First-principles data

2H-MoS2 (space group P63/mmc), vacancy of Mo next to a vacancy of Mo
functional: r2SCAN
remark: v_Mo–v_Mo(-1) can rearrange into a lower defect; v_Mo–v_Mo can rearrange into a lower defect; the host may rearrange around v_Mo–v_Mo(-1)
Eb (Vac_Mo⁻¹ + Vac_Mo⁰ ⇌ (Vac_Mo-Vac_Mo)⁻¹, energy released on pairing): 2.57 eV

HZO (space group Pc), Vac_O-Ga_Hf, chemically ordered alloy
functional: HSE06
remark: the host may rearrange around Ga_Hf(+1)
Eb (Fermi level at the host's own trapped hole's level, energy released on pairing): 0.58 eV

monoclinic hafnium oxide (space group P2_1/c), Lu_Hf-Ca_Hf
functional: HSE06
remark: the host may rearrange around Ca_Hf–Lu_Hf(+2); the host may rearrange around Ca_Hf(0)
Eb (Fermi level at the host's own trapped hole's level, energy released on pairing): 1.02 eV

diamond cubic silicon, Ni_i-Bi_Si
functional: r2SCAN
Eb (Bi_Si⁺¹ + Ni_i⁰ ⇌ (Bi_Si-Ni_i)⁺¹, energy released on pairing): -0.23 eV

ZB indium phosphide, Vac_In-Zn_In
functional: r2SCAN
remark: Zn_In–v_In can rearrange into a lower defect; v_In can rearrange into a lower defect
Eb (Zn_In⁻¹ + Vac_In⁻² ⇌ (Zn_In-Vac_In)⁻³, energy released on pairing): -0.34 eV

IGZO (space group P2/m), Vac_Ga-Sn_In, chemically ordered alloy
functional: r2SCAN
remark: v_Ga(-2) can rearrange into a lower defect; v_Ga can rearrange into a lower defect
Eb (Sn_In⁺¹ + Vac_Ga⁻² ⇌ (Sn_In-Vac_Ga)⁻¹, energy released on pairing): 0.76 eV

β-gallium oxide (space group C2/m), S_O-S_O
functional: PBE0
Eb (S_O⁰ + S_O⁺² ⇌ (S_O-S_O)⁺², energy released on pairing): 1.08 eV
Eb (S_O⁰ + S_O⁰ ⇌ (S_O-S_O)⁰, energy released on pairing): -0.04 eV

cubic Y2O3 (space group Ia-3), vacancy of Y next to interstitial H
functional: HSE06
remark: the host may rearrange around v_Y–H_i(+2); the host may rearrange around v_Y(+1)
Eb (Vac_Y⁺¹ + H_i⁺¹ ⇌ (Vac_Y-H_i)⁺², energy released on pairing): 0.95 eV

hafnon (hafnium silicate), P_Si-N_O
functional: HSE06
Eb (EF at midgap, energy released on pairing): 1.14 eV
Eb (neutral defects, energy released on pairing): 5.21 eV

monoclinic zirconia, Sr_Zr-C_O
functional: r2SCAN
Eb (C_O⁺² + Sr_Zr⁻² ⇌ (C_O-Sr_Zr)⁰, energy released on pairing): 1.35 eV
Eb (C_O⁺¹ + Sr_Zr⁻² ⇌ (C_O-Sr_Zr)⁻¹, energy released on pairing): 0.93 eV
Eb (C_O⁰ + Sr_Zr⁻² ⇌ (C_O-Sr_Zr)⁻², energy released on pairing): 0.55 eV
Eb (C_O⁻² + Sr_Zr⁻² ⇌ (C_O-Sr_Zr)⁻⁴, energy released on pairing): -1.43 eV

β-silicon carbide, C_Si-Al_Si
functional: HSE06
remark: Al_Si(0) may not be converged
Eb (Al_Si⁰ + C_Si⁰ + h⁺ ⇌ (Al_Si-C_Si)⁺¹, energy released on pairing): 0.25 eV
Eb (Al_Si⁰ + C_Si⁰ ⇌ (Al_Si-C_Si)⁰, energy released on pairing): 0.22 eV

α-quartz SiO2 (space group P3221), B on Si's site next to N on O's site
functional: HSE06
Eb (EF at midgap, energy released on pairing): 0.08 eV
Eb (EF at the CBM, energy released on pairing): -1.77 eV
Eb (neutral defects, energy released on pairing): 1.73 eV